| Formula | Symmetry | Method | Result |
|---|---|---|---|
| C₂Cr₂MoNb | #6 | HSE03 | cell volume (Z = 1) 67.52 Å³ |
| ErKS₂ | #194 | DFT (PBEsol) | cell volume 198.1 Å³; number of atoms in the cell 8; volume per atom 24.76 Å³ |
| Ga₃InSb₄ | #215 | r²SCAN+rVV10 | cell volume 239.7 Å³; number of formula units Z 1 |
| CoNiAl2 | P21 | DFT (r2SCAN) | cell volume 95.16 Å³; number of atoms in the cell 8 |